First-principles data

cadmium palladium chloride (CdPdCl<sub>6</sub>) (R3, no. 146) | r2SCAN+rVV10 | calculated density 3.69 g/cm³ | cohesive energy of the solid 2.63 eV per atom
K<sub>3</sub>Cl<sub>2</sub>Br (P-6m2, no. 187), on the lattice of Rb3Cl2Br | PBE | low-frequency dielectric constant 10
BaMgZnN2 (P-3m1) | r2SCAN | calculated density 5.60 g/cm³ | formation energy with respect to competing phases 120 meV/atom | cohesive energy of the solid 3.51 eV per atom
SrPd<sub>2</sub>Tl<sub>2</sub> intermetallic (I4/mmm, no. 139) | r2SCAN, from the optical spectrum | plasma frequency of the Drude term 4.94 eV
sodium palladium antimonide (Na<sub>2</sub>PdSb<sub>2</sub>) (Cmcm, no. 63) | HSE06 | calculated energy gap 0.6 eV
AlInAs<sub>2</sub>-on-GaInAs<sub>2</sub> stack (GaInAs<sub>2</sub> strain +0.25%, cation-first sequence) | PBEsol | magnitude of the barrier strain 0.122 %
NiFe4Ti3O12 (P1) | r2SCAN+U (remark: the magnetic order is undecided) | magnetization M 0.0 μ_B/atom
hexagonal close-packed Ti, +1.6% biaxial strain in the (0001) plane, other dimensions held | MEAM (force field) (remark: without LO-TO splitting) | highest Γ-point phonon frequency 245 1/cm
β-MoB<sub>2</sub> (R-3m, no. 166), +1.5% biaxial strain in the (0001) plane, other dimensions held | PET-OMat-S (machine-learned potential) | strain energy E<sub>s</sub> 8.945 meV/atom | direction-averaged in-plane stress σ<sub>ip</sub> (positive for tension) 9.991 GPa
Li<sub>3</sub>In intermetallic (Fm-3m, no. 225) | r2SCAN | α<sub>V</sub>/3 at 300 K (r2SCAN, full QHA) 39.0 10⁻⁶/K | degree of cancellation of the positive thermal expansivity contribution by negative-γ phonon modes at T = 300 K (r2SCAN meta-GGA) 0.0 %
CaB<sub>2</sub>O<sub>4</sub>(I), element: Ca | a learned potential, harmonic, on a structure that the potential relaxed and DFT didn't | wavenumber of the lowest-lying q = 0 optical phonon computed with an ML potential (negative for an unstable mode) 77 1/cm | MLIP highest zone-center phonon frequency without the non-analytical correction 1630 1/cm | lowest cell-doubling zone-boundary phonon frequency (MLIP, imaginary modes shown as negative) 46 1/cm | wavenumber of the largest imaginary mode from a machine-learned force field (written as negative, 0 if absent) 0 1/cm | highest phonon wavenumber calculated with a machine-learning force field 1643 1/cm | mean phonon frequency ⟨ω⟩ (MLIP) 599 1/cm
lithium nickel cobalt oxide (Li<sub>2</sub>NiCoO<sub>4</sub>) (P2/m, no. 10) | r2SCAN+U | calculated density 4.97 g/cm³ | formation energy with respect to competing phases 10 meV/atom | N(E<sub>F</sub>) 0.03 per eV per atom
L12 LuAl<sub>3</sub> | r2SCAN | λ<sub>ep</sub> 0.246 | mean free path l<sub>e</sub> of conduction electrons at 300 K 20.21 nm
Gd<sub>2</sub>RuAl<sub>3</sub> intermetallic (P6<sub>3</sub>/mmc, no. 194) | PBE | cell volume per atom 20 Å³ per atom
sodium thallium aluminum telluride (Na<sub>2</sub>TlAlTe<sub>4</sub>) (I-42m, no. 121) | r2SCAN+rVV10 | minimum optical vibrational frequency 43 1/cm | highest Γ-point phonon frequency including LO–TO splitting 319 1/cm
ZrTl intermetallic (P4/mmm, no. 123) | PBEsol | room-temperature resistivity 15 micro-ohm cm